Formula, Symmetry, Case, Functional, Remark, Result
OsNaOCl4, C2/m, "nanosheet, 1 layer thick", r2SCAN+D3(BJ), -, "near-Fermi-level density of states (DOS, window half-width ≈ 0.2 eV) 0.516 states/eV per atom"
SnPt2Y2, C2/c, Pt 4f7/2 core level, HSE, -, EB referred to the Fermi level 70.76 eV
GaMoHfC, P-3m1, -, optB88-vdW, doubtful: it includes the strain energy of another functional's geometry, ΔHf -0.51 eV/atom
ZnCuPd2, P4/mmm, -, r²SCAN, -, R(450 nm) 53 %; R(550 nm) 59 %; R(633 nm) 63 %; R(650 nm) 63 %
LiUO2(PO4)·4H2O, P4/n, -, r2SCAN+rVV10, -, average self-force constant of Li 84 N/m; average self-force constant of U 782 N/m; average self-force constant of H 264 N/m; average self-force constant of P 987 N/m; average self-force constant of O 405 N/m
B19 AuTi (001) surface, Pmma, terminated by Au over Ti, r²SCAN, -, mean in-plane tensile surface stress 0.0 N/m
Al3NiRu2, P-3m1, +4.5% equibiaxial strain in (0001), HSE, -, cell volume per atom 13.5 Å³/atom
MoNb2Ba3O9, P-3m1, -, r²SCAN, -, mean-field transition temperature TMF 414 K; Curie-Weiss temperature θCW 414 K; spin-wave bandwidth 159 meV
GeBi4S7, Cm, -, r2SCAN+rVV10, -, average electron effective mass 0.22 m0
Bi3Sn3Ti10, P-62m, -, r²SCAN, -, total spin magnetization with SOC 2.71 μB per formula unit
Rb2In2Te6O16, P-1, -, r²SCAN, -, ratio of bulk to shear moduli (K/G) 1.66; vl 3.44 km/s; transverse wave speed cT 1.99 km/s; vm 2.21 km/s; θ_Debye 252 K; minimum lattice thermal conductivity κ_min 0.61 W/mK
CrSbSe, P2_1/c, -, r2SCAN shifted to the HSE06 gap, -, refractive index at 589 nm for light polarized at 48° to a 4.18; refractive index nb at 589 nm 4.80; principal refractive index at 589 nm (axis inclined 32° to c) 5.14
PtHfMg2, F-43m, -, r²SCAN, -, C11 156 GPa; C12 95.8 GPa; C44 94.6 GPa
film of Pb3O4 (100) on Ba3As14 (010), -, -, r2SCAN+rVV10 with HSE06 band edges, -, VBM of Pb3O4 relative to Ba3As14 -0.597 eV; CBM of Pb3O4 relative to Ba3As14 -0.614 eV
Sc2H2FBr3, P3m1, -, PET-MAD-S 1.6+D3(BJ) (machine-learned potential), -, lowest zone-centre optic mode frequency (negative when imaginary) 27.27 1/cm
CePH, P63/mmc, -, r²SCAN, -, average electron effective mass 2.00 m0
AlN2H6Br3, C2/m, -, r2SCAN+rVV10, -, average electron effective mass 0.39 m0
In2BF5, Cm, -, r2SCAN+rVV10 and r2SCAN, -, Frohlich constant for electrons 2.22; polaron binding energy E_pol (electron) 67 meV; electron polaron effective mass 0.28 m0; valence-band Fröhlich constant 2.92; binding energy E_pol of a hole polaron 90 meV; hole polaron effective mass 0.42 m0
RhKSe2, R3m, -1.5% equibiaxial strain in (0001), r²SCAN, -, lowest zone-centre optic mode frequency (negative when imaginary) 102.6 1/cm
ordered Sr0.5Ca0.5BiBS4, Cm, -, HSE, -, calculated band-gap energy 2.79 eV
La0.5Bi0.5ScO3/SrHfO3 heterostructure on CaZrO3(001), -, -, a dielectric-dependent hybrid with spin–orbit coupling, -, VBM of La0.5Bi0.5ScO3 relative to SrHfO3 1.313 eV; calculated energy gap of La0.5Bi0.5ScO3 3.826 eV; calculated energy gap of SrHfO3 6.328 eV
GaLaN2, I-42d, -, "a learned potential, harmonic, on a structure that the potential relaxed and DFT didn't", -, "minimum optical mode frequency at Γ from a machine-learning force field (MLFF, imaginary modes negative) 134 1/cm; maximum phonon frequency at Γ from a machine-learned interatomic potential (no NAC) 648 1/cm; lowest phonon frequency at cell-doubling wavevectors from a machine-learning potential (negative if imaginary) -74 1/cm; largest imaginary phonon frequency from a machine-learning potential (given as negative, 0 if none) -74 1/cm; maximum phonon frequency (machine-learning potential) 676 1/cm"
scheelite-type lead molybdate, -, -, "r2SCAN with independent particles and HSE06's gap, where absorption reaches 1 per μm", "by direct transitions alone, 0.14 eV above the indirect gap", E(α = 1 μm⁻¹) 3.89 eV
Na3BrI2, Cm, "Cm ordering, 50% unlike pairs", r²SCAN, doubtful: it includes the strain energy of another functional's geometry, ΔE relative to the Imm2 configuration 1.509 meV per atom